Compound  Space group  Theory  Single-axis rms displacement u_rms (Ca, 0 K) [Å]  Single-axis rms displacement u_rms (Mg, 0 K) [Å]  Single-axis rms displacement u_rms (In, 0 K) [Å]
CaMgIn2  Fm-3m  r²SCAN  0.058  0.068  0.048